Computed values

Formula  Symmetry  Functional  Remark  Net moment per formula unit [μB]
ZrSi2S6  P21/c  r2SCAN+rVV10  -  0.00
cubic Sr4Ti3NbO12  Im-3m, cubic  r2SCAN+U  -  0.00
B2O3  P32  r2SCAN0  -  0.00
cubic GdCu4Au  F-43m, cubic  r2SCAN  the magnetic order is undecided  7.30
Sc6IrBi2  P-62m  r2SCAN  -  3.03
Mg8Be8PbSn15P32  P1  r2SCANh  -  0.00
Pd4CuHg3  P4/mmm  r2SCAN  -  0.00
hexagonal Ni3InGe2  P6/mmm, hexagonal  r2SCAN  -  0.00
CoScF6  R-3  PBE0  -  0.00
monoclinic PbCuP2O7  P2_1/c, monoclinic  r2SCAN  -  0.00
tetragonal HfTiIr2Pt4  I4/mmm, tetragonal  PBEsol  -  0.00
tetragonal HfTaPb5Te  P4/nmm, tetragonal  r2SCAN+rVV10  -  0.00
orthorhombic Zr3Rh  Cmcm, orthorhombic  r2SCAN  -  0.00
VCu3  Pm-3m  rSCAN  another spin order may be lower  3.41
orthorhombic RhPd3  Pmmn, orthorhombic  MS-PBEl  doubtful: the run may have ended in a false, metastable or unconverged electronic or spin state  0.00
triclinic NaHg2AlBr6  P1, triclinic  r2SCAN+rVV10  -  0.00
hexagonal LuCo6Ge6  P6/mmm, hexagonal  r2SCAN  -  0.00
orthorhombic CaRh2O4  Pnma, orthorhombic  r2SCAN  -  0.00
Cs3SbF6  R3  r2SCAN+rVV10  -  0.00
rhombohedral TaVGe2  R-3m, rhombohedral  LDA  not the ground state  0.00
trigonal Nb2In2C  P-3m1, trigonal  r2SCAN  -  0.00
trigonal MgHgAl  P-3m1, trigonal  r2SCAN  -  0.00
monoclinic LiSi2As3  Cc, monoclinic  r2SCAN+rVV10  -  0.00
cubic LuScCu4  F-43m, cubic  r2SCAN  -  0.00